{"compound": "monoclinic Hf4Cd3MgN8", "space_group": "C2", "method": "DFT-PBEsol", "hole mass (harmonic mean over directions) [m_e]": 1.439}
{"compound": "monoclinic Pd2GeO6", "space_group": "C2/m", "method": "DFT-PBEsol", "hole mass (harmonic mean over directions) [m_e]": 2.379}
{"compound": "NaLiZrF6", "space_group": "P312", "system": "on the lattice of NaLiTiF6", "method": "DFT-PBEsol", "remark": "doubtful", "hole mass (harmonic mean over directions) [m_e]": 2.128}
{"compound": "Cs2Mg2CuAgSe4", "space_group": "C2/m", "method": "mBJ", "remark": "doubtful", "hole mass (harmonic mean over directions) [m_e]": 1.442}
{"compound": "monoclinic Ag2Rb3KSb2", "space_group": "Pm", "method": "DFT (r2SCAN)", "hole mass (harmonic mean over directions) [m_e]": 2.115, "highest zone-centre vibration of the computed cell [cm⁻¹]": 188.4, "energy of mixing from Rb2AgSb and K2AgSb in the Cmcm structure [meV/atom]": 2.636}
{"compound": "Mg2HfTiN4", "space_group": "P2/m", "method": "MN15-L", "hole mass (harmonic mean over directions) [m_e]": 0.440}
{"compound": "monoclinic MnCaF6", "space_group": "C2/m", "method": "DFT (r2SCAN)", "hole mass (harmonic mean over directions) [m_e]": 5.697, "largest spin moment on one atom [μB]": 2.766, "energy relative to the R-3 structure [meV/atom]": 5.55}
{"compound": "V2OH2F2", "space_group": "C2/c", "system": "+1.2% shear strain between [010] and [001]", "method": "optB88-vdW", "remark": "doubtful", "hole mass (harmonic mean over directions) [m_e]": 4.172}